DFT results

Q: What does r2SCAN meta-GGA give for AlInMgF6 (P312) (at T = 300 K)?
A: The cubic forces at classical thermal displacements percent of harmonic is 17, the four phonon percent of heat carrying phonons scattering is 27 and the tunnelling percent of conductivity is 23.

Q: What does r2SCAN+rVV10 give for NdTlSe2 (R-3m) (at T = 300 K)?
A: The cubic forces at classical thermal displacements percent of harmonic is 22, the four phonon percent of heat carrying phonons scattering is 19 and the tunnelling percent of conductivity is 5.

Task: estimate the r2SCAN meta-GGA result for Al2GeO5 (Cmcm) (at T = 300 K).
Answer: cubic forces at classical thermal displacements percent of harmonic 11, four phonon percent of heat carrying phonons scattering 10 and tunnelling percent of conductivity 9

Q: What does r2SCAN meta-GGA give for Cr2CdS4 thiospinel (at T = 300 K)?
A: The cubic forces at classical thermal displacements percent of harmonic is 16, the four phonon percent of heat carrying phonons scattering is 6 and the tunnelling percent of conductivity is 3.

Task: estimate the r2SCAN meta-GGA result for TaTi7C8 (Fm-3m) (at T = 300 K).
Answer: cubic forces at classical thermal displacements percent of harmonic 9 and four phonon percent of heat carrying phonons scattering 2

Q: What does r2SCAN meta-GGA give for ThOS (P4/nmm) (at T = 600 K)?
A: The cubic forces at classical thermal displacements percent of harmonic is 17, the four phonon percent of heat carrying phonons scattering is 8 and the tunnelling percent of conductivity is 4.

Task: estimate the r2SCAN meta-GGA result for ordered RuSb0.5As1.5 (Pm) (at T = 300 K).
Answer: cubic forces at classical thermal displacements percent of harmonic 13, four phonon percent of heat carrying phonons scattering 5 and tunnelling percent of conductivity 0.00

Task: estimate the r2SCAN meta-GGA result for Ho2O6S (C2/c) (at T = 600 K).
Answer: cubic forces at classical thermal displacements percent of harmonic 18, four phonon percent of heat carrying phonons scattering 16 and tunnelling percent of conductivity 21